Zn<sub>3</sub>Sb<sub>2</sub> (space group C2/m) by r2SCAN + SOC (remark: The undoped crystal's own electrons and holes change the coefficient by 10 μV/K or more up to 10²⁰ per cm³ at 300 K, up to 10²⁰ at 600 K and up to 10²⁰ at 900 K, and the second set's often at heavier doping and lower temperature too. Those values, of which some even have their sign reversed, hang on the overlap, and on giving electrons and holes the same relaxation time. r2SCAN can close a real gap. HSE06 gives these bands no gap) => thermopower of the undoped material at 300 K assuming DOS-proportional scattering -64 μV K⁻¹, thermopower of the undoped material at 600 K assuming DOS-proportional scattering -82 μV K⁻¹, thermopower of the undoped material at 900 K assuming DOS-proportional scattering -76 μV K⁻¹